Crystal  Space group  Functional  Result
LaCoSiN  P4/nmm  r2SCAN  magnitude of the Co quadrupole coupling constant 19.9 MHz; highest-frequency Co NQR line 4.26 MHz; Si-site V_zz -0.70 ×10²¹ V/m²; η of the EFG at Si 0.00; N-site V_zz -0.20 ×10²¹ V/m²; η of the EFG at N 0.00
monoclinic KLa₂NbO₆  No. 12  r2SCAN  magnitude of the Nb quadrupole coupling constant 69.1 MHz; highest-frequency Nb NQR line 11.5 MHz
monoclinic K₃Ba₂RuO₆  No. 12  r2SCAN  magnitude of the Ru quadrupole coupling constant 5.14 MHz; highest-frequency Ru NQR line 1.37 MHz
tetragonal La₂PdAu₃Ge₄  No. 115  r2SCAN  magnitude of the Pd quadrupole coupling constant 31.5 MHz; highest-frequency Pd NQR line 9.45 MHz